At the r²SCAN level, trigonal BaBiRuO$_{6}$ (P312, trigonal) shows a 50 K vibrational entropy of 25.2 J/(mol K), a 100 K vibrational entropy of 67.5 J/(mol K), a 200 K vibrational entropy of 144.9 J/(mol K), a 298 K vibrational entropy of 209.7 J/(mol K), a 600 K vibrational entropy of 346.5 J/(mol K) and a 1000 K vibrational entropy of 457.2 J/(mol K).
According to r²SCAN+rVV10, BiScTe3 (R3m) has a 50 K vibrational entropy of 42.0 J/(mol K), a 100 K vibrational entropy of 100.5 J/(mol K), a 200 K vibrational entropy of 177.0 J/(mol K), a 298 K vibrational entropy of 224.5 J/(mol K), a 600 K vibrational entropy of 310.5 J/(mol K) and a 1000 K vibrational entropy of 374.0 J/(mol K).
At the r²SCAN level, monoclinic CsAsOF$_{4}$ (P2$_{1}$/c, monoclinic) shows a 50 K vibrational entropy of 34.3 J/(mol K), a 100 K vibrational entropy of 73.5 J/(mol K), a 200 K vibrational entropy of 137.2 J/(mol K), a 298 K vibrational entropy of 186.9 J/(mol K), a 600 K vibrational entropy of 293.3 J/(mol K) and a 1000 K vibrational entropy of 378.7 J/(mol K).
According to r²SCAN+U, serrabrancaite (MnPO$_{4}$·H$_{2}$O) has a 100 K vibrational entropy of 25.2 J/(mol K), a 200 K vibrational entropy of 73.8 J/(mol K), a 298 K vibrational entropy of 118.8 J/(mol K), a 600 K vibrational entropy of 225.0 J/(mol K) and a 1000 K vibrational entropy of 320.4 J/(mol K).
At the r²SCAN level, L21 Ru$_{2}$MnGa shows a 50 K vibrational entropy of 5.6 J/(mol K), a 100 K vibrational entropy of 29.2 J/(mol K), a 200 K vibrational entropy of 78.0 J/(mol K), a 298 K vibrational entropy of 113.2 J/(mol K), a 600 K vibrational entropy of 180.0 J/(mol K) and a 1000 K vibrational entropy of 230.4 J/(mol K).
At the r²SCAN+U level, orthorhombic BaFeF$_{4}$ (Cmc2$_{1}$, orthorhombic) shows a 50 K vibrational entropy of 19.2 J/(mol K), a 100 K vibrational entropy of 57.6 J/(mol K), a 200 K vibrational entropy of 127.8 J/(mol K), a 298 K vibrational entropy of 178.8 J/(mol K), a 600 K vibrational entropy of 277.2 J/(mol K) and a 1000 K vibrational entropy of 352.2 J/(mol K).
At the r²SCAN+U level, CrBO3 (R-3c) shows a 50 K vibrational entropy of 1.0 J/(mol K), a 100 K vibrational entropy of 6.5 J/(mol K), a 200 K vibrational entropy of 29.5 J/(mol K), a 298 K vibrational entropy of 54.5 J/(mol K), a 600 K vibrational entropy of 117.5 J/(mol K) and a 1000 K vibrational entropy of 174.0 J/(mol K).
At the r²SCAN+rVV10 level, rhombohedral BiSiSe$_{3}$ (R-3, rhombohedral) shows a 50 K vibrational entropy of 32.5 J/(mol K), a 100 K vibrational entropy of 79.5 J/(mol K), a 200 K vibrational entropy of 146.0 J/(mol K), a 298 K vibrational entropy of 190.5 J/(mol K), a 600 K vibrational entropy of 274.0 J/(mol K) and a 1000 K vibrational entropy of 337.0 J/(mol K).
At the r²SCAN level, B20 PdGa shows a 50 K vibrational entropy of 7.4 J/(mol K), a 100 K vibrational entropy of 25.8 J/(mol K), a 200 K vibrational entropy of 54.4 J/(mol K), a 298 K vibrational entropy of 73.0 J/(mol K), a 600 K vibrational entropy of 107.0 J/(mol K) and a 1000 K vibrational entropy of 132.4 J/(mol K).
In the lab, V2O5 (Pmmn) shows a standard entropy of 31.3 cal/(mol K) (298.15 K). According to r²SCAN+rVV10, alpha-V$_{2}$O$_{5}$ has a 50 K vibrational entropy of 7.7 J/(mol K), a 100 K vibrational entropy of 30.1 J/(mol K), a 200 K vibrational entropy of 80.5 J/(mol K), a 298 K vibrational entropy of 124.6 J/(mol K), a 600 K vibrational entropy of 224.0 J/(mol K) and a 1000 K vibrational entropy of 306.6 J/(mol K).
According to r²SCAN, orthorhombic BaIn$_{2}$ (Imma, orthorhombic) has a 50 K vibrational entropy of 28.2 J/(mol K), a 100 K vibrational entropy of 67.2 J/(mol K), a 200 K vibrational entropy of 115.2 J/(mol K), a 298 K vibrational entropy of 144.3 J/(mol K), a 600 K vibrational entropy of 196.2 J/(mol K) and a 1000 K vibrational entropy of 234.3 J/(mol K).
At the r²SCAN+U level, cubic Cs$_{2}$TlFeF$_{6}$ (Fm-3m, cubic) shows a 50 K vibrational entropy of 85 J/(mol K), a 100 K vibrational entropy of 178 J/(mol K), a 200 K vibrational entropy of 306 J/(mol K), a 298 K vibrational entropy of 394 J/(mol K), a 600 K vibrational entropy of 559 J/(mol K) and a 1000 K vibrational entropy of 685 J/(mol K).